Simulation summary

PET-OMAD-S+D3(BJ) (machine-learned potential) run on ordered Hf0.8Zr0.2S0.4Se1.6 (space group P-3m1, trigonal) finished: volume of the unit cell (15 atoms) = 330.7 Å³
r2SCAN meta-GGA run on Y3TaO7 (space group C222_1, orthorhombic) finished: cell volume = 585.2 Å³, number of atoms in the cell = 44
r2SCAN meta-GGA run on Ir4NiCu5 (space group P3m1) finished: conventional cell volume = 128.4 Å³, number of atoms in the cell = 10
r2SCANh run on Ca24PdSn3O32 (space group Pm-3m, cubic) finished: volume of the unit cell (60 atoms) = 853.8 Å³
r2SCAN+U run on CaNi2RuO6 (space group R3, rhombohedral) finished: cell volume (hexagonal axes, 30 atoms) = 326.7 Å³, volume per atom = 10.89 Å³
DFT-LDA run on LuRu2Sn (space group Fm-3m, cubic) finished: volume of the conventional unit cell (Z = 4) = 262.0 Å³
HSE06 hybrid DFT run on ZnGeSe3 (space group R-3, rhombohedral) finished: unit cell volume (hexagonal axes) = 723.9 Å³, number of atoms in the cell = 30
DFT (PBEsol) run on ordered CdSe0.5Te0.5 (space group P-4m2, tetragonal) finished: cell volume = 123.4 Å³, number of atoms in the cell = 4
r2SCAN meta-GGA run on K2Pt3Se4 (space group Fmmm, orthorhombic) finished: unit cell volume (Z = 4) = 950.7 Å³
BEEF-vdW run on LaRh2GeP (space group I4mm, tetragonal) finished: unit cell volume (10 atoms) = 179.8 Å³
r2SCAN meta-GGA run on Ba2Zn(PO4)2 (space group C2/m, monoclinic) finished: unit-cell volume (26 atoms) = 420.7 Å³
HSE06 hybrid DFT run on Ba2BiSbO6 (space group R-3, rhombohedral) finished: cell volume (hexagonal axes) = 468.6 Å³, number of formula units Z = 3